Simulation summary

When Sc2Se (Pnma) is calculated with r²SCAN, the number of electrons per f.u. not assigned to any atom is 0.08. We ran r²SCAN on Sc12Pd6Bi (Im-3) and found that its number of electrons per f.u. not assigned to any atom is 0.03. We ran r²SCAN on Li (lithium) (Fm-3m) and found that its number of electrons per f.u. not assigned to any atom is 0.83. When Ba3Pd6Al2 (Im-3m) is calculated with r²SCAN, the number of electrons per f.u. not assigned to any atom is 0.10. We ran r²SCAN on HfZr8 (I4/mmm) and found that its number of electrons per f.u. not assigned to any atom is 0.02. We ran r2SCAN+rVV10 on Ca5Sb2As (Pnma) and found that its number of electrons per f.u. not assigned to any atom is 0.32. When Sc12AgIn3 (P4/mmm) is calculated with r²SCAN, the number of electrons per f.u. not assigned to any atom is 0.65. We ran r²SCAN on BaSr2CaPd (P4/mmm) and found that its number of electrons per f.u. not assigned to any atom is 0.14. We ran r²SCAN on Mg14HfZr (Pm) and found that its number of electrons per f.u. not assigned to any atom is 1.01. When Sc5Sb3 (Pnma) is calculated with r²SCAN, the number of electrons per f.u. not assigned to any atom is 0.28. When Sc5Pt2As (I4/mcm) is calculated with r²SCAN, the number of electrons per f.u. not assigned to any atom is 0.27. We ran r²SCAN on Y3Co8 (Im-3m) and found that its number of electrons per f.u. not assigned to any atom is 0.26. We ran r2SCAN+rVV10 on Ba5Bi3 (P6_3/mcm) and found that its number of electrons per f.u. not assigned to any atom is 0.29. When Eu3Ni6Si2 (Im-3m) is calculated with r²SCAN, the number of electrons per f.u. not assigned to any atom is 0.03. We ran r2SCAN+rVV10 on CaMnC (P4/nmm) and found that its number of electrons per f.u. not assigned to any atom is 0.21. We ran r²SCAN on Sc3Zr2Si3 (P6_3/mcm) and found that its number of electrons per f.u. not assigned to any atom is 0.29. We ran r²SCAN on Ca3Ni6Zn2 (Im-3m) and found that its number of electrons per f.u. not assigned to any atom is 0.28. When SrY7 (Fm-3m) is calculated with r²SCAN, the number of electrons per f.u. not assigned to any atom is 0.37. We ran r²SCAN on Sr3La3Si4 (Amm2) and found that its number of electrons per f.u. not assigned to any atom is 0.29. When Tb3Ni6Al2 (Im-3m) is calculated with r²SCAN, the number of electrons per f.u. not assigned to any atom is 0.03.